First-principles data

formula  symmetry  functional  remark  result
Na₂PbNiO₄  C2/c, no. 15  r2SCAN+U  -  conventional cell volume 1878 Å³; number of formula units Z 20
Hf₄Bi₃Te  Pmmn, no. 59  r2SCAN  -  conventional cell volume 431.8 Å³; number of formula units Z 2
CsMg₂Ca₂As₃  Pmmm, no. 47  PET-MAD-S 1.6 (machine-learned potential)  -  conventional cell volume 252.2 Å³; number of atoms in the cell 8
MnNi2SnN  P4/mmm  r2SCAN+rVV10  -  conventional cell volume 59.44 Å³; number of atoms in the cell 5; volume per atom 11.89 Å³
Cd₃Hg₂S₅  R3m, no. 160  SevenNet-l3i5+D3(BJ) (machine-learned potential)  -  conventional cell volume (hexagonal axes) 768.1 Å³; number of formula units Z 3
CaBi₆O₄(PO₄)₄  P-1, no. 2  r2SCAN  -  conventional cell volume (31 atoms) 419.1 Å³; volume per atom 13.52 Å³
HfTiZnIn  P4mm, no. 99  HISS  -  conventional cell volume (4 atoms) 73.76 Å³; volume per atom 18.44 Å³
Cs₂SiSb₂  C2/c, no. 15  r2SCAN+rVV10  -  conventional cell volume 821.8 Å³; number of formula units Z 4
Sr₆S₅Se  C2/m, no. 12  r2SCAN+D3(BJ)-ATM  -  conventional cell volume (24 atoms) 665.7 Å³
In₂Ga₅N₆Sb  R3m, no. 160  r2SCAN  -  conventional cell volume (hexagonal axes, Z = 3) 625.7 Å³; volume per atom 14.90 Å³
Li₃Mg  Fm-3m, no. 225  LDA  -  conventional cell volume 302.2 Å³; number of atoms in the cell 16
CsK₃Se  Pm-3m, no. 221  PBE  -  conventional cell volume (Z = 1) 295.2 Å³
CaTeO₄  P2/c, no. 13  r2SCAN  -  conventional cell volume (Z = 2) 157.8 Å³
BaNiGa  P6₃/mmc, no. 194  MACE-MPA-0 (machine-learned potential)  -  conventional cell volume 155.8 Å³; number of formula units Z 2
RbCuVN₂  P-4m2, no. 115  PBE  -  conventional cell volume 82.57 Å³; number of formula units Z 1
Cd₃Y₂In₃  P-6m2, no. 187  PBEsol  -  conventional cell volume 206.0 Å³; number of formula units Z 1
1T-WS₂  P-3m1, no. 164  r2SCAN+rVV10  -  conventional cell volume (Z = 1) 54.17 Å³
zircon-type ZrSiO₄  -  vdW-DF2  -  conventional cell volume 277.7 Å³; number of formula units Z 4
zincblende InP  F-43m, no. 216  rSCAN  -  conventional cell volume (8 atoms) 205.1 Å³; volume per atom 25.64 Å³
ordered Rb₀.₅K₀.₅LaS₂  Pnma, no. 62  r2SCAN+rVV10  -  conventional cell volume 947.5 Å³; number of atoms in the cell 32
KLi₂Sb  Amm2, no. 38  PBEsol  doubtful: the cell's symmetry or starting geometry may have kept it from a lower structure  conventional cell volume (Z = 2) 232.7 Å³
Cs2FeAuCl6  I4/mmm  r2SCAN+U+rVV10  -  conventional cell volume (Z = 2) 541.0 Å³
AgTcF₇  Pc, no. 7  r2SCAN+rVV10  -  conventional cell volume (36 atoms) 519.5 Å³
CoNiB  Fmmm, no. 69  SevenNet-0 (machine-learned potential)  -  conventional cell volume 209.6 Å³; number of atoms in the cell 24; volume per atom 8.733 Å³